formula  space group  theory  Mn NQCC (absolute value) [MHz]  frequency of the uppermost Mn NQR line [MHz]
CuMnAm2O6  No. 14  r2SCAN+U  12.5  3.62